Computed values

Task: estimate the r²SCAN result for Rb2Pt3US6 in Fmmm.
Answer: formation energy relative to the convex hull 0.0 meV/atom, crystal binding energy relative to isolated atoms 4.64 eV atom⁻¹, volumetric mass density 6.46 g cm⁻³ and spin-orbit-corrected formation energy per atom -1.147 eV atom⁻¹

Task: estimate the r²SCAN+U shifted to the HSE06 gap result for Na6NiO4 in Cc.
Answer: index of refraction at 589 nm for light polarized 15° from the c-axis 1.75, refractive index at 589 nm for light polarized along b 1.82 and RI at 589 nm (vibration direction 15° from a) 1.88

Task: estimate the SCAN result for a neutral vacant Cl site in Sb3O4Cl in P2/c (32-atom host supercell) (remark: doubtful: the result may have an error that comes from the set-up or the analysis).
Answer: maximum local spin moment 0.122 μ_B

Task: estimate the r²SCAN result for CsXeF7 in P213.
Answer: clamped-ion dielectric permittivity ε(∞) 2.43, ε0 − ε∞ 4.13, RI 1.56, birefringence magnitude 0.000, normal-incidence reflectivity from ε∞ 0.048 and electronic contribution to the polarizability 12.0 Å³ per formula unit

Task: estimate the HSE06 result for LaTcO2N in Pna21.
Answer: magnetic moment 0.00 Bohr magnetons per atom

Task: estimate the r²SCAN with spin–orbit coupling result for electrons in CdGaSbSe in R3m (remark: The undoped crystal's own electrons and holes change the coefficient by 10 μV/K or more up to 10¹⁸ per cm³ at 900 K, and the second set's often at heavier doping and lower temperature too. Those values hang on the gap, and on giving electrons and holes the same relaxation time. r2SCAN usually makes a gap too narrow. HSE06 gives these bands a gap of 0.74 eV).
Answer: thermopower S with 1e+18 carriers/cm³ at 300 K -152 μV K⁻¹ and thermopower S with 1e+19 carriers/cm³ at 300 K -52 μV K⁻¹

Task: estimate the HSE06 result for Sn2OF2 in P42/nmc.
Answer: calculated band gap 3.08 eV

Task: estimate the SevenNet-l3i5 (machine-learned potential) result for NbSb6O12 in R-3.
Answer: lowest ω_opt(Γ) (< 0 if imaginary) 58.07 cm^-1

Q: What does r²SCAN with spin–orbit coupling give for BaCu2P4 in Fddd (remark: The undoped crystal's own electrons and holes change the coefficient by 10 μV/K or more up to 10²¹ per cm³ at 300 K, up to 10²¹ at 600 K and up to 10²¹ at 900 K, and the second set's often at heavier doping and lower temperature too. Those values, of which some even have their sign reversed, hang on the overlap, and on giving electrons and holes the same relaxation time. r2SCAN can close a real gap. HSE06 gives these bands no gap)?
A: The intrinsic electrical conductivity in the c direction divided by the relaxation time at 300 K is 42 ×10¹⁸ per Ω m s, the intrinsic electrical conductivity in the c direction divided by the relaxation time at 600 K is 44 ×10¹⁸ per Ω m s and the intrinsic electrical conductivity in the c direction divided by the relaxation time at 900 K is 47 ×10¹⁸ per Ω m s.

Task: estimate the r²SCAN result for CaH2P4O12 in P21/c.
Answer: absolute value of eQV_zz/h at the hydrogen nucleus 0.165 MHz and highest NQR transition frequency for H 0.126 MHz

Task: estimate the MACE-MPA-0 (machine-learned potential) result for TaNi4 in I4/m.
Answer: lowest ω_opt(Γ) (< 0 if imaginary) 131.6 cm^-1

Q: What does HSE06+BSE give for KAuO2 in Cmcm (under biaxial strain of +1.5% in the (001) plane, other dimensions fixed)?
A: The exciton binding energy (lowest direct state) is 2.307 eV.

Task: estimate the r²SCAN result for PdAgZn5 in Imma.
Answer: unscreened free-carrier plasma energy ħω_p 5.91 eV, minimum unscreened plasma energy over polarizations 5.10 eV, lowest plasmon excitation energy 12.15 eV, Q_LSP (−ε′/ε″) at 633 nm 0.57, total solar absorptance of an opaque surface 28 % and daylight transmission at 10 nm thickness 25 %

Q: What does r²SCAN give for LaPdCuAl in R3m?
A: The zz component of the La electric-field-gradient tensor in its principal axis system is -10.7 ×10²¹ V/m², the La quadrupolar asymmetry parameter ηQ is 0.00, the absolute value of eQV_zz/h at the lanthanum nucleus is 53.3 MHz, the highest NQR transition frequency for La is 11.4 MHz, the zz component of the Pd electric-field-gradient tensor in its principal axis system is 13.4 ×10²¹ V/m² and the Pd quadrupolar asymmetry parameter ηQ is 0.00.

Task: estimate the r²SCAN result for Sr3Ag4Ga2 in C2/m.
Answer: imaginary part of the interband dielectric function at 3 eV 4.7 and imaginary part of the interband dielectric function at 5 eV 4.3

Q: What does r²SCAN give for CuSeF in P2/m?
A: The density of states at the Fermi level is 0.41 per eV per atom.

Task: estimate the r²SCAN+rVV10 result for K3TlNp2S6 in C2/m.
Answer: volume 27.4 Å3/atom

Q: What does r²SCAN give for CdZnO2 in P3m1?
A: The root-mean-square displacement of Cd along one axis at 298 K is 0.112 Å, the root-mean-square displacement of Zn along one axis at 298 K is 0.097 Å and the root-mean-square displacement of O along one axis at 298 K is 0.102 Å.

Q: What does MACE-MPA-0+D3(BJ) (machine-learned potential) give for RuO4 in C2/c (3 GPa)?
A: The lowest ω_opt(Γ) (< 0 if imaginary) is 68.24 cm^-1.

Task: estimate the r²SCAN result for Co2AlSi2 in P-3m1 (-3% biaxial strain in the (0001) plane).
Answer: volume 11.5 Å3/atom

Task: estimate the ensemble Monte Carlo (on r²SCAN's valleys corrected by HSE06) result for zinc-blende GaAs in F-43m.
Answer: average electron velocity over the first 50 nm at 100 kV/cm 5.53 10⁷ cm/s and v_drift (electrons, F = 100 kV/cm) 0.75 10⁷ cm/s

Task: estimate the DD-RSH-CAM result for an Al substitutional on Zr in Zr3O3N2 in Cm (2a (0.72, 0, 0.87)) (remark: further charges may be stable).
Answer: acceptor level (0/-) above Ev 0.97 eV and acceptor level (0/-) below Ec 3.62 eV

Task: estimate the r²SCAN result for a neutral vacant Bi site in BiInS2 in R-3m (Bi-rich chemical potentials).
Answer: E_form 0.90 eV

Task: estimate the GGA-PBEsol result for MoSnO4 in P213 ((001) plane strained biaxially by +3%).
Answer: lowest ω_opt(Γ) (< 0 if imaginary) 36.13 cm^-1, ⟨ε∞⟩ 4.516 and long-wavelength refractive index n∞ averaged over polarisation directions 2.125

Q: What does r²SCAN give for NbPtAuZn in P4mm?
A: The L* (CIELAB colour) is 79, the CIELAB a* (+ red, − green) is 1, the color parameter b* is 10 and the C* is 10.

Task: estimate the HSE06 result for the (100) Ba4Si2Te5Se3 surface in P1 (terminated by Se (out of TeSe), with Ba2SiTe2 and 2 Se beneath, from the bulk band edges).
Answer: surface ionisation energy 5.53 eV

Task: estimate the r²SCAN result for Cd3SnSe4 in I-42m.
Answer: hole effective mass (harmonic mean over directions) 0.767 m_0

Q: What does r²SCAN with HSE06 band edges give for an O self-interstitial in In2MoO6 in P42/mnm (remark: further charges may be stable)?
A: The transition level (0/2-) above Ev is 2.06 eV and the transition level (0/2-) below Ec is 0.25 eV.

Task: estimate the N12 result for neutral antisite Te on the Zn sublattice (next to 2 S and 2 Te) in Zn3STe2 in C222 (24-atom supercell, referenced to the pure elements) (remark: doubtful: it includes the strain energy of another functional's geometry).
Answer: E_form 1.67 eV

Task: estimate the r²SCAN result for the (10-1) Hf2Ti3NbN6 surface in C2/m.
Answer: E_surf 1.50 J m⁻²

Q: What does r²SCAN give for CuPtB2 in I-4m2 (4.5 GPa)?
A: The DOS within ~0.2 eV of EF is 0.257 states/eV per atom and the average Fermi velocity is 8.086 10⁵ m/s.

Q: What does G0W0 and the Bethe-Salpeter equation, for the lowest exciton, which may be dark or indirect give for Rb2Zn3(SeO3)4 in P21/c (r²SCAN-relaxed geometry)?
A: The calculated optical band gap energy is 5.62 eV.